DFT results

Calculations on the Sr-Ca-Rh compound SrCa3Rh [Pm-3m, No. 221] with PBEsol yield a unit cell volume of 173.0 Å³ and a number of formula units Z of 1.